Computed values

compound; space group; method; result
Pd6AgZn2; No. 69; r²SCAN; "nearest-neighbour bond length d(Pd–Zn) 2.64 Å; nearest-neighbour bond length d(Pd–Ag) 2.69 Å"
Y2Pd3GaSi4; No. 115; r²SCAN; "V_zz(Y) 5.18 ×10²¹ V/m²; EFG asymmetry parameter η at the Y site 0.17; V_zz(Ga) -4.11 ×10²¹ V/m²; EFG asymmetry parameter η at the Ga site 0.00; magnitude of the Ga quadrupole coupling constant 17.0 MHz; highest-frequency Ga NQR line 8.49 MHz"